Calculated properties

| Compound | Symmetry | Method | Spectral position of the reflectivity minimum [nm] | Reflectance at the dip [%] |
|---|---|---|---|---|
| Zr$_2$ZnC | R$\bar{3}$m | DFT (r2SCAN) | 540 | 37 |
| Nd$_3$Ni$_6$Si$_2$ | Im$\bar{3}$m | DFT (r2SCAN) | 480 | 45 |
| Ba$_5$La$_3$S$_8$ | R$\bar{3}$m | r2SCAN+rVV10 | 560 | 5 |
| Ti$_3$Al$_4$C$_6$ | R$\bar{3}$m | DFT (r2SCAN) | 560 | 28 |
| In$_2$GeTe$_4$ | I$\bar{4}$2m | r2SCAN+rVV10 | 740 | 33 |
| AcIrZn | P63/mmc | DFT (r2SCAN) | 440 | 52 |
| ZrCoRhIn | F$\bar{4}$3m | DFT (r2SCAN) | 740 | 44 |
| Sr$_2$Al$_3$Si | Pmm2 | DFT (r2SCAN) | 490 | 39 |
| PrZn$_5$ | P6/mmm | DFT (r2SCAN) | 510 | 54 |
| Ti$_3$In | Pm$\bar{3}$m | DFT (r2SCAN) | 490 | 46 |
| Mg$_8$Ag$_6$Al | R$\bar{3}$ | DFT (r2SCAN) | 480 | 60 |
| MnSbF$_2$ | R$\bar{3}$m | r2SCAN+U+rVV10 | 620 | 28 |
| NaRe$_2$O$_2$F$_6$ | C2/m | DFT (r2SCAN) | 630 | 34 |
| ordered Hf$_{0.5}$Zr$_{0.5}$Pd | P4/mmm | DFT (r2SCAN) | 420 | 19 |
| ordered ScTe$_{0.5}$Se$_{0.5}$ | R$\bar{3}$m | DFT (r2SCAN) | 480 | 20 |
| ErRhIn | P$\bar{6}$2m | DFT (r2SCAN) | 560 | 45 |
| CaMgIn | I4/mmm | DFT (r2SCAN) | 620 | 56 |
| Ti$_2$PbC | P6$_3$/mmc | DFT (r2SCAN) | 490 | 45 |
| TiTaMnRh | P4mm | DFT (r2SCAN) | 620 | 51 |
| Ca$_3$Cu$_4$Zn$_4$ | I$\bar{4}$3m | DFT (r2SCAN) | 510 | 52 |
| Sc2RuPt | Fm-3m | DFT (r2SCAN) | 420 | 35 |
| SrZnAl | Cmce | DFT (r2SCAN) | 480 | 23 |
| Y$_8$P$_3$NSe$_4$ | R$\bar{3}$m | DFT (r2SCAN) | 590 | 13 |
| YIrGa3 | P21/m | DFT (r2SCAN) | 600 | 49 |
| BaMgPt2Ga | I-4m2 | DFT (r2SCAN) | 480 | 41 |
| K$_3$PtP$_2$ | C2/c | r2SCAN+rVV10 | 490 | 21 |
| Tm$_2$ReC$_2$ | Pnma | DFT (r2SCAN) | 480 | 40 |
| ScFe2 | Fd-3m | DFT (r2SCAN) | 390 | 45 |
| WRh$_2$Pt | I4/mmm | DFT (r2SCAN) | 700 | 58 |
| Mn$_5$FeCo$_4$ | P4/mmm | DFT (r2SCAN) | 600 | 47 |
| ScRu$_2$Ga$_2$ | P4/mbm | DFT (r2SCAN) | 410 | 38 |
| Cu$_3$WTe$_4$ | P$\bar{4}$3m | r2SCAN+rVV10 | 430 | 31 |